crystal & space group & system & method & remark & result & experimental value \\
\hline
Ba2Mg2Bi2O & P63/mmc & - & DFT-r2SCAN & - & harmonic average of the effective mass of holes over crystal directions 0.185 m_0 & - \\
Mg$_2$MnMoO$_6$ & P1, no. 1 & - & r2SCAN+U & - & energy above the convex hull 50 meV atom⁻¹; D$_{calc}$ 4.67 g/cc & - \\
InAl3(BO3)4 & R32 & holes & HSE06 + SOC & The holes are so heavy that they may hop rather than move in bands, which the calculation assumes & Seebeck coefficient S at T = 900 K and doping concentration 1e+18 cm⁻³ 869 uV/K; Seebeck coefficient S at T = 900 K and doping concentration 1e+19 cm⁻³ 670 uV/K; Seebeck coefficient S at T = 900 K and doping concentration 1e+20 cm⁻³ 472 uV/K; Seebeck coefficient S at T = 900 K and doping concentration 1e+21 cm⁻³ 273 uV/K & - \\
Ca3Mg2Ag & Cmmm & - & DFT-r2SCAN & - & average Bader charge of Ca 1.24 e; average Bader charge of Mg -0.95 e; average Bader charge of Ag -1.83 e & - \\
AgInZrS4 & Imma & holes & r2SCAN + SOC & The undoped crystal's own electrons and holes change the coefficient by 10 μV/K or more up to 10¹⁸ per cm³ at 900 K, and the second set's often at heavier doping and lower temperature too. Those values hang on the gap, and on giving electrons and holes the same relaxation time. r2SCAN usually makes a gap too narrow. HSE06 gives these bands a gap of 1.45 eV & Seebeck coefficient S at T = 600 K and doping concentration 1e+18 cm⁻³ 724 uV/K; Seebeck coefficient S at T = 600 K and doping concentration 1e+19 cm⁻³ 527 uV/K; Seebeck coefficient S at T = 600 K and doping concentration 1e+20 cm⁻³ 332 uV/K; Seebeck coefficient S at T = 600 K and doping concentration 1e+21 cm⁻³ 150 uV/K & - \\
PbSe$_2$ (lead diselenide) & I4/mcm, no. 140 & - & r2SCAN+rVV10 & has imaginary modes & largest imaginary phonon frequency -20 cm^-1 & - \\
NbW3Al4 & Pm & - & OFR2 & - & DOS near E$_F$ (about ±0.2 eV) 0.469 states/eV per atom & - \\
Na$_2$AgYBr$_6$ & R3, no. 146 & - & r2SCAN+rVV10 shifted to the HSE06 gap & - & direct absorption edge (α = 1 μm⁻¹) 4.79 eV; theoretical absorption onset relative to the band gap 0.19 eV; direct absorption edge (α = 10 μm⁻¹) 5.03 eV; α$_{dir}$(589 nm) 0.00 per μm; theoretical maximum power conversion efficiency of a 0.5 μm thick solar cell from direct absorption 0.0 % & - \\
FeNiSi & Pnma & - & r2SCAN + SOC & - & Ni orbital moment for magnetization along the b axis 0.004 μ_B; Ni orbital moment for magnetization along the c axis 0.006 μ_B & - \\
K$_2$Ge(IO$_3$)$_6$ & R-3, no. 148 & Pm$_{K}$ & DFT-HSE06 & further charges may be stable; 4f levels left out & (0/+2) CTL above the VBM 3.06 eV; (0/+2) CTL below the CBM 1.47 eV & - \\
urusovite CuAlO(AsO$_4$) & - & - & r2SCAN shifted to the HSE06 gap & - & long-wavelength refractive index 1.68; ion-clamped dielectric constant 2.82; RI at 589 nm 1.70; birefringence Δn at long wavelengths 0.088; birefringence value (Δn) at λ = 589 nm 0.102; Abbe's number 41 & refractive index 1.672 (at 589 nm, least principal value) \\
K2LiInAs2 & Cmce & C on As's site, site 8e at 0.25 0.4 0.25 & DD-RSH-CAM & - & (0/+1) CTL above the VBM 0.46 eV; (0/+1) CTL below the CBM 1.26 eV; (-1/0) CTL above the VBM 1.03 eV; (-1/0) CTL below the CBM 0.70 eV & - \\
FeNiRuAl & F-43m, no. 216 & - & DFT-r2SCAN & - & L* (CIELAB colour) 79; a* value 0.00; b* -2; C* (CIELAB color) 2 & - \\
chalcopyrite BeGeAs$_2$ & - & - & AFQMC on cohesion (against r2SCAN+rVV10) & - & auxiliary-field quantum Monte Carlo correction to the cohesive energy -0.14 eV/atom & - \\
Pd(110)/LaRhO$_3$(100) interface & - & - & r2SCAN+rVV10 with HSE06 band edges & this method failed a lab check: a barrier's change between two metals on one substrate & Schottky barrier to the conduction band 1.15 eV; Schottky barrier to the valence band 0.992 eV & - \\
C$_{23}$H$_{38}$N$_2$O & C2, no. 5 & - & r2SCAN+rVV10 & - & energy above the convex hull 92 meV atom⁻¹; cohesive energy E$_c$ 4.51 eV/atom; D$_{calc}$ 1.20 g/cc & - \\